DFT results

[DFT-r2SCAN] ZrZn2Ge [I4/mmm]: energy above hull = 103 meV/atom, cohesive energy = 3.48 eV/atom, states at Fermi level = 0.33 per eV per atom, unenhanced Sommerfeld coefficient = 3.12 mJ/(mol K²), density = 7.32 g/cm³
[DFT-r2SCAN] Mg2Co3Ga5 [C2/c]: energy above hull = 111 meV/atom, cohesive energy = 3.28 eV/atom, states at Fermi level = 0.37 per eV per atom, unenhanced Sommerfeld coefficient = 8.8 mJ/(mol K²), density = 6.57 g/cm³
[DFT-r2SCAN] PdCuZn [I4mm]: energy above hull = 102 meV/atom, cohesive energy = 3.45 eV/atom, states at Fermi level = 0.36 per eV per atom, unenhanced Sommerfeld coefficient = 2.55 mJ/(mol K²), density = 9.89 g/cm³
[DFT-r2SCAN] Fe [P63/mmc]: energy above hull = 131 meV/atom, cohesive energy = 4.53 eV/atom, states at Fermi level = 0.76 per eV per atom, unenhanced Sommerfeld coefficient = 1.78 mJ/(mol K²), density = 7.61 g/cm³ [expt.: Fe (Im-3m): cohesive energy = 406 kJ/mol (enthalpy of atomisation); Fe (phase not stated): Sommerfeld coefficient = 5 mJ/(mol K²) (1 to 20 K); Fe (α, Im-3m): density = 7.87 g/cm³]
[DFT-r2SCAN] ErMgSn [I4/mmm] (remark: 4f levels left out): energy above hull = 0.0 meV/atom, states at Fermi level = 0.31 per eV per atom, unenhanced Sommerfeld coefficient = 2.19 mJ/(mol K²), density = 6.90 g/cm³, formation energy with spin-orbit coupling = -0.638 eV/atom
[DFT-r2SCAN] Sc5Zr4 [I4/mmm]: energy above hull = 67 meV/atom, cohesive energy = 4.71 eV/atom, states at Fermi level = 1.18 per eV per atom, unenhanced Sommerfeld coefficient = 24.93 mJ/(mol K²), density = 4.54 g/cm³
[DFT-r2SCAN] BiSc4TeSe2 [P2/m]: energy above hull = 56 meV/atom, cohesive energy = 4.64 eV/atom, states at Fermi level = 0.52 per eV per atom, unenhanced Sommerfeld coefficient = 9.76 mJ/(mol K²), density = 6.05 g/cm³, formation energy with spin-orbit coupling = -1.412 eV/atom
[r²SCAN+rVV10] InTi3S6 [P-3m1]: energy above hull = 62 meV/atom, cohesive energy = 4.97 eV/atom, states at Fermi level = 0.31 per eV per atom, unenhanced Sommerfeld coefficient = 7.3 mJ/(mol K²), density = 3.80 g/cm³